Calculated properties

According to r2SCAN+U shifted to the HSE06 gap, K$_{2}$HgUI$_{6}$ (R3, #146) has a long-wavelength limit of the optical refractive index n$_{∞}$ of 1.86, a high-frequency dielectric constant of 3.48, an index of refraction at 589 nm of 2.09, a Δn (long-wavelength limit) of 0.016, a 589 nm birefringence of 0.020 and an absorption threshold for vertical transitions at α = 1 μm⁻¹ of 2.04 eV.
According to r2SCAN+rVV10 shifted to the HSE06 gap, Rb2AuAsS4 (P21/m) has a long-wavelength limit of the optical refractive index n$_{∞}$ of 2.17, a high-frequency dielectric constant of 4.69, an index of refraction at 589 nm of 2.35, a Δn (long-wavelength limit) of 0.185, a 589 nm birefringence of 0.424 and an absorption threshold for vertical transitions at α = 1 μm⁻¹ of 2.16 eV.